Computed values

## orthorhombic La4ZnGe3 [Pmm2, no. 25]
DFT-r2SCAN results
density of states at the Fermi energy: 0.47 per eV per atom

## orthorhombic Ti3PdZn4 [Pmmn, no. 59]
DFT-r2SCAN results
density of states at the Fermi energy: 0.50 per eV per atom

## orthorhombic Ce2Pd3Ge5 [Ibam, no. 72]
DFT-r2SCAN results
density of states at the Fermi energy: 0.42 per eV per atom

## tetragonal LaAg2Sn2 [P4/nmm, no. 129]
DFT-r2SCAN results
density of states at the Fermi energy: 0.44 per eV per atom

## cubic Sr3Rh4Sn4 [I-43m, no. 217]
DFT-r2SCAN results
density of states at the Fermi energy: 0.45 per eV per atom

## cubic NbV4Sn [F-43m, no. 216]
DFT-r2SCAN results
density of states at the Fermi energy: 1.43 per eV per atom

## tetragonal Mg3NbPd12 [P4/mmm, no. 123]
DFT-r2SCAN results
density of states at the Fermi energy: 0.85 per eV per atom

## orthorhombic MgTi5Pt6 [Immm, no. 71]
DFT-r2SCAN results
density of states at the Fermi energy: 0.64 per eV per atom

## monoclinic K2ScPaTe4 [P2/m, no. 10]
r2SCAN+rVV10 results
density of states at the Fermi energy: 0.32 per eV per atom

## hexagonal Ba2Sr2Zn3Si5 [P-6m2, no. 187]
DFT-r2SCAN results
density of states at the Fermi energy: 0.29 per eV per atom

## hexagonal Sc3Zn4Ge2 [P-62m, no. 189]
DFT-r2SCAN results
density of states at the Fermi energy: 0.39 per eV per atom

## orthorhombic MgZrIn2 [Cmmm, no. 65]
DFT-r2SCAN results
density of states at the Fermi energy: 0.37 per eV per atom

## La2CuGeN [P21/m]
DFT-r2SCAN results
density of states at the Fermi energy: 0.34 per eV per atom

## rhombohedral ZnGa12Al7 [R-3, no. 148]
DFT-r2SCAN results
density of states at the Fermi energy: 0.36 per eV per atom

## monoclinic Pd2Au3Bi4 [C2/m, no. 12]
DFT-r2SCAN results
density of states at the Fermi energy: 0.38 per eV per atom

## ScPd4In [C2/m]
DFT-r2SCAN results
density of states at the Fermi energy: 0.35 per eV per atom

## hexagonal MgRhP [P-62m, no. 189]
DFT-r2SCAN results
density of states at the Fermi energy: 0.25 per eV per atom

## trigonal Fe2Co3Ge [P-3m1, no. 164]
DFT-r2SCAN results
density of states at the Fermi energy: 0.21 per eV per atom

## tetragonal La3Au2Zn [P4/mmm, no. 123]
DFT-r2SCAN results
density of states at the Fermi energy: 0.75 per eV per atom

## Rh4Pd [Immm]
DFT-r2SCAN results
density of states at the Fermi energy: 1.39 per eV per atom

## La2ZrAg [P4/mmm]
DFT-r2SCAN results
density of states at the Fermi energy: 0.93 per eV per atom

## Nb2Cu3Zn [P63/mmc]
DFT-r2SCAN results
density of states at the Fermi energy: 0.73 per eV per atom

## monoclinic Li3Pu2ZrS6 [C2/m, no. 12]
DFT-r2SCAN results
density of states at the Fermi energy: 0.40 per eV per atom

## monoclinic La4Ag2Au3 [C2/m, no. 12]
DFT-r2SCAN results
density of states at the Fermi energy: 0.83 per eV per atom

## cubic Li2CdPb [F-43m, no. 216]
DFT-r2SCAN results
density of states at the Fermi energy: 0.11 per eV per atom

## rhombohedral Li6AuSn [R-3m, no. 166]
DFT-r2SCAN results
density of states at the Fermi energy: 0.25 per eV per atom

## BaYZn2 [P4/mmm]
DFT-r2SCAN results
density of states at the Fermi energy: 0.69 per eV per atom

## tetragonal CaMgPt2Al [I-4m2, no. 119]
DFT-r2SCAN results
density of states at the Fermi energy: 0.37 per eV per atom

## monoclinic Ti4Mo2Al3C3 [C2/c, no. 15]
DFT-r2SCAN results
density of states at the Fermi energy: 0.34 per eV per atom

## monoclinic Pd5Au5Zn2 [C2/m, no. 12]
DFT-r2SCAN results
density of states at the Fermi energy: 0.30 per eV per atom

## Sr5Pd2Bi5 [C2/m]
r2SCAN+rVV10 results
density of states at the Fermi energy: 0.25 per eV per atom

## Zr2IrZn16 [R3m]
DFT-r2SCAN results
density of states at the Fermi energy: 0.25 per eV per atom